LaInO (space group P4/nmm) by PBEsol → cell volume V (6 atoms) 138.0 Å³, volume per atom 23.00 Å³